DFT results

ZnIr$_{6}$Ti$_{5}$ (Immm, orthorhombic) was studied in r2SCAN, where its CIELAB lightness L* equals 79, its CIELAB red-green coordinate a* equals 1, its b* coordinate in CIELAB colour space equals 0.00 and its CIELAB chroma C* equals 1.

Within r2SCAN+rVV10, Rb$_{6}$I$_{2}$BrCl$_{2}$ (C2/m, monoclinic) is found to have a magnitude of the Br quadrupole coupling constant of 15.2 MHz, a highest-frequency Br NQR line of 8.34 MHz, a zz component of the Cl electric-field-gradient tensor in its principal axis system of -0.59 ×10²¹ V/m², an asymmetry parameter of the electric field gradient at Cl of 0.53, a magnitude of the Cl quadrupole coupling constant of 1.17 MHz and a highest-frequency Cl NQR line of 0.611 MHz.

C10H7F3N2O2S (P-1) was studied in r2SCAN+rVV10, where its convex hull distance ΔE$_{hull}$ equals 361 meV atom⁻¹, its E$_{coh}$ per atom equals 4.94 eV/atom and its ρ$_{calc}$ equals 1.81 g/cm3.

BiZrLa (P4/nmm, tetragonal) was studied in r2SCAN, where its density of electronic states g(E) within roughly 0.2 eV on either side of the Fermi level equals 0.929 states/eV per atom, its Hill-averaged shear modulus G$_{H}$ equals 31.99 GPa, its Young's modulus (Voigt–Reuss–Hill average) equals 83.43 GPa, its C$_{11}$ equals 99.27 GPa, its C$_{12}$ equals 66.08 GPa and its C$_{13}$ equals 46.10 GPa.

Within PET-OMat-S (machine-learned potential), MgZrCo2 (Fm-3m) is found to have a B$_{0}$ of 128 GPa.

Within r2SCAN, BeCr$_{2}$B$_{2}$ (P4/mbm, tetragonal) is found to have a closest B–B contact distance of 1.74 Å, a shortest Be–B distance of 2.12 Å and a shortest Cr–B distance of 2.13 Å.

Rb2Zn(SeO3)2 (R-3m) was studied in r2SCAN shifted to the HSE06 gap, where its long-wavelength limit of the optical refractive index n$_{∞}$ equals 1.79, its ion-clamped dielectric constant equals 3.19, its refractive index n (λ = 589 nm) equals 1.81, its birefringence in the long-wavelength limit equals 0.144, its birefringence value (Δn) at λ = 589 nm equals 0.155 and its Abbe coefficient equals 44.

Within BEEF-vdW, AlInWO6 (P312) (under biaxial strain of +1% in the (10-10) plane) is found to have a theoretical direct gap E$_{g}$,dir of 2.385 eV.

VCoPdPt (I-4m2) was studied in r2SCAN, where its bare intraband plasma frequency ħω_p equals 3.92 eV, its energy of the lowest-lying plasmon equals 22.10 eV, its plasmonic FOM (−Re ε/Im ε) at 633 nm equals 0.14, its α$_{s}$ (opaque sample) equals 36 %, its visible light transmission (VLT) through a 10 nm film equals 14 % and its hyperbolic window width equals 0.00 eV.

Within r2SCAN, TiY$_{2}$N$_{2}$ (Pnma, orthorhombic) is found to have a formation energy from the elements of -1.53 eV/atom.

Within r2SCAN with HSE06 band edges, Hf$_{\mathrm{i}}$ in HfSrO$_{3}$ (Pnma, orthorhombic) is found to have a number of unpaired electrons in the +4 charge state of 0.00, a number of unpaired electrons in the 0 charge state of 0.00, a number of unpaired electrons in the -1 charge state of 1 and a number of unpaired electrons in the -2 charge state of 2.

Pd$_{2}$Ca$_{2}$Ge (Fdd2, orthorhombic) was studied in r2SCAN+SOC (remark: The undoped crystal's own electrons and holes change the coefficient by 10 μV/K or more up to 10²⁰ per cm³ at 300 K, up to 10²¹ at 600 K and up to 10²¹ at 900 K, and the second set's often at heavier doping and lower temperature too. Those values, of which some even have their sign reversed, hang on the overlap, and on giving electrons and holes the same relaxation time. HSE06 gives these bands no gap), where its intrinsic σ/τ along c at 300 K equals 20 ×10¹⁸ per Ω m s, its intrinsic σ/τ along c at 600 K equals 25 ×10¹⁸ per Ω m s and its intrinsic σ/τ along c at 900 K equals 32 ×10¹⁸ per Ω m s.